{"compound": "NaO2Sb", "space_group": "Cc", "method": "r2SCAN, static, by perturbation theory", "static powder d_eff [pm/V]": 9.45, "maximum static SHG coefficient for parallel polarizations [pm/V]": 19.56}